Task: estimate the PBEsol+DMFT result for the lanthanum chromium aluminum oxide La2CrAlO6 in P4/mmm (remark: not the ground state).
Answer: largest local d moment surviving at long times in the paramagnet 2.843 μB and maximum instantaneous local moment of a d shell 2.997 μB

Task: estimate the PBEsol+DMFT result for the iron palladium silicide Fe3Pd4Si in I4/mmm (remark: not the ground state).
Answer: largest local d moment surviving at long times in the paramagnet 2.798 μB and maximum instantaneous local moment of a d shell 2.928 μB

Q: What does PBEsol+DMFT give for the scandium titanium nitride ScTiN2 in P4/mmm?
A: The largest local d moment surviving at long times in the paramagnet is 0.091 μB, the maximum instantaneous local moment of a d shell is 1.400 μB and the quasiparticle mass renormalization is 1.162.

Task: estimate the PBEsol+DMFT result for intermetallic TaCo in Pm-3m (remark: not the ground state).
Answer: largest local d moment surviving at long times in the paramagnet 0.714 μB, maximum instantaneous local moment of a d shell 1.555 μB and quasiparticle mass renormalization 1.957

Task: estimate the PBEsol+DMFT result for the (10-10) surface plane of intermetallic RhNi3 in P63/mmc (8.8 Å thick film).
Answer: largest local d moment surviving at long times in the paramagnet 0.615 μB, maximum instantaneous local moment of a d shell 1.257 μB and quasiparticle mass renormalization 2.135

Task: estimate the PBEsol+DMFT result for a 2D sheet of nickel copper sulfide NiCuS4 in C2/c (number of layers: 1).
Answer: largest local d moment surviving at long times in the paramagnet 0.110 μB, maximum instantaneous local moment of a d shell 1.005 μB and quasiparticle mass renormalization 1.113

Q: What does PBEsol+DMFT give for the nickel antimonide Ni3Sb in P63/mmc?
A: The largest local d moment surviving at long times in the paramagnet is 0.085 μB, the maximum instantaneous local moment of a d shell is 0.975 μB and the quasiparticle mass renormalization is 1.506.

Task: estimate the PBEsol+DMFT result for MnFe4Co4Ni in P4mm.
Answer: largest local d moment surviving at long times in the paramagnet 1.757 μB and maximum instantaneous local moment of a d shell 2.395 μB

Task: estimate the PBEsol+DMFT result for the (010) surface plane of niobium iron germanide NbFeGe in Pnma (7.6 Å thick film).
Answer: largest local d moment surviving at long times in the paramagnet 2.349 μB and maximum instantaneous local moment of a d shell 2.624 μB

Q: What does PBEsol+DMFT give for an Ag-on-Cu substitution (Ag_Cu) in BaYCuNiO5 in P4mm (1 of 4 replaced)?
A: The largest local d moment surviving at long times in the paramagnet is 1.418 μB and the maximum instantaneous local moment of a d shell is 1.680 μB.

Q: What does PBEsol+DMFT give for the chromium titanium zirconium nitride CrTi5ZrN7 in R3m?
A: The largest local d moment surviving at long times in the paramagnet is 1.935 μB and the maximum instantaneous local moment of a d shell is 2.453 μB.

Q: What does PBEsol+DMFT give for intermetallic MnNi4Cu3 in P4/mmm?
A: The largest local d moment surviving at long times in the paramagnet is 3.315 μB and the maximum instantaneous local moment of a d shell is 3.514 μB.